First-principles data

Formula & Space group & Theory & Result \\
\hline
BaCa2Y & P4/mmm & r²SCAN & cell volume (Z = 1) 176.7 Å³ \\
SrS2 & Immm, no. 71 & MACE-MPA-0 (machine-learned potential) & volume of the unit cell (Z = 2) 163.9 Å³ \\
In3AlSbAs3 & P3m1, no. 156 & CHGNet 0.3.0 (machine-learned potential) & unit cell volume 233.8 Å³; number of atoms in the cell 8; volume per atom 29.23 Å³ \\
ZnB2S4 & Pc, no. 7 & r²SCAN & cell volume V 220.2 Å³; number of formula units Z 2 \\
TaMo & Fd-3m, no. 227 & PBEsol & unit cell volume 261.6 Å³; number of atoms in the cell 16 \\
La2NiSn & R3m, no. 160 & r²SCAN & unit cell volume (hexagonal axes, Z = 3) 305.1 Å³ \\
MgZnO2 & P4/mmm, no. 123 & r²SCAN & volume of the unit cell 38.08 Å³; number of formula units Z 1 \\
Eu2FeH6 & Fm-3m & PBEsol+U & unit cell volume 381.6 Å³; number of atoms in the cell 36 \\
Sc2ZrAs2Se2 & Pmmm & PBE & cell volume V (7 atoms) 159.8 Å³; volume per atom 22.82 Å³ \\
Mg3Pd12Ag & P4/mmm, no. 123 & r²SCAN & volume of the conventional unit cell 243.8 Å³; number of atoms in the cell 16 \\
tetragonal ThAs2 & - & r²SCAN+rVV10 & unit cell volume (Z = 2) 143.6 Å³; volume per atom 23.94 Å³ \\
TaMn4Mo5 & P4/mmm & PET-OMat-S (machine-learned potential) & unit cell volume 141.9 Å³; number of atoms in the cell 10 \\
GaAlP2 & R3m, no. 160 & PET-OMAD-S+D3(BJ) (machine-learned potential) & cell volume V (hexagonal axes) 237.1 Å³; number of formula units Z 3 \\
GaAlS3 & R-3m, no. 166 & r²SCAN+D4 & conventional cell volume (hexagonal axes, 30 atoms) 598.5 Å³; volume per atom 19.95 Å³ \\
Ni5Al6 & Immm & PBEsol & volume of the conventional unit cell (22 atoms) 274.8 Å³; volume per atom 12.49 Å³ \\
Be2In4SiGeN8 & Amm2, no. 38 & HSE06 & cell volume V 379.5 Å³; number of formula units Z 2 \\
Ag2ZnGeSe3S & Cm & r²SCAN & volume of the unit cell 382.5 Å³; number of formula units Z 2 \\
SrMg3PbN4 & Cm, no. 8 & PBEsol & cell volume (Z = 2) 262.3 Å³ \\
Ni2CuIn & I4/mmm, no. 139 & SevenNet-0 (machine-learned potential) & unit cell volume (8 atoms) 106.0 Å³ \\
delta′-Ti2N & - & GFN1-xTB (tight binding) & conventional cell volume 147.0 Å³; number of atoms in the cell 12 \\
ZrWC2 & P-6m2 & r²SCAN & cell volume 45.58 Å³; number of atoms in the cell 4 \\
ZrFePd4 & F-43m & r²SCAN & volume of the conventional unit cell (24 atoms) 392.4 Å³ \\
Sr2CdWS6 & I4/m, no. 87 & PBEsol & unit cell volume 446.1 Å³; number of atoms in the cell 20; volume per atom 22.31 Å³ \\
Sc2PdPtGa4 & Amm2, no. 38 & r²SCAN & volume of the conventional unit cell 269.0 Å³; number of formula units Z 2 \\
V3W & Cmcm & PBEsol & cell volume 217.6 Å³; number of formula units Z 4; volume per atom 13.60 Å³ \\
MnBi & P63/mmc, no. 194 & LDA & volume of the unit cell (4 atoms) 82.97 Å³; volume per atom 20.74 Å³ \\
YScInN3 & Cmcm, no. 63 & PBE & volume of the unit cell 316.8 Å³; number of atoms in the cell 24 \\
Mg5SnO6 & C2/m, no. 12 & PBE & unit cell volume (Z = 2) 261.1 Å³ \\
Hf4Fe3Co & P4/mmm & MACE-MPA-0 (machine-learned potential) & unit cell volume 123.2 Å³; number of formula units Z 1 \\
RbTaO3 & R-3, no. 148 & HSE06 & volume of the unit cell (hexagonal axes, 30 atoms) 493.9 Å³ \\
MnRh6Al5 & Cmmm, no. 65 & MACE-MPA-0 (machine-learned potential) & unit-cell volume 327.9 Å³; number of formula units Z 2 \\
Sn2S2SeTe & Pm, no. 6 & r²SCAN+D3(BJ) & unit cell volume 157.5 Å³; number of formula units Z 1 \\